DFT results

compound & space group & theory & magnetic moment per atom [Bohr magnetons per atom] \\
\hline
Pd$_{8}$C & Fm-3m & r2SCAN & 0.00 \\